DFT results

CuPtTa (space group P-6m2, no. 187) by EAM (force field) -> atomic volume 15.0 Å^3/atom
InCd2CuS4 (space group I-42m, no. 121) by r2SCAN meta-GGA -> atomic volume 23.2 Å^3/atom
ScBiTe3 (space group C2/m, no. 12) by r2SCAN+rVV10 -> atomic volume 32.9 Å^3/atom
SnMgTeO6 (space group P-31c, no. 163) by r2SCAN meta-GGA -> atomic volume 11.0 Å^3/atom
Ni5PdTe6Se2 (space group R3m, no. 160), at 0.5 GPa by PET-OMat-S (machine-learned potential) -> atomic volume 21.4 Å^3/atom
CdZn6S7 (space group R3m) by PBE0 -> atomic volume 20.6 Å^3/atom
TcTaSi (space group Ima2, no. 46) by r2SCAN meta-GGA -> atomic volume 14.8 Å^3/atom
C13H17NO3 (space group Cc, no. 9) by r2SCAN+rVV10 -> atomic volume 8.8 Å^3/atom
ScYAs2 (space group P4/mmm, no. 123) by r2SCAN meta-GGA -> atomic volume 22.8 Å^3/atom
lacunar spinel V4AlS8 (space group F-43m, no. 216) by r2SCAN meta-GGA -> atomic volume 17.6 Å^3/atom
Co6Al19 (space group C2/m) by r2SCAN meta-GGA -> atomic volume 14.2 Å^3/atom
SnNi6Sb (space group P-6m2, no. 187) by DFT (PBEsol) -> atomic volume 12.4 Å^3/atom